Computed values

formula & space group & theory & total spin moment per formula unit [μB] \\
\hline
triclinic Ga4N16Sb3TaZn8 & P1 & DFT-r2SCAN & 0.00 \\